DFT results

Within r2SCAN+rVV10, CsYCuBr5 [C2/c] is found to have a b-axis hole effective mass of 3.4 m₀, a hole effective mass at 4° from the a axis of 5.2 m₀ and an effective mass of holes at 4° to the ab-plane normal of 21 m₀.
SrNi2P2 [P4/nmm] was studied in r2SCAN meta-GGA, where its bandwidth of hyperbolic dispersion equals 0.00 eV and its mean imaginary part of the interband dielectric function from 800 to 2500 nm equals 26.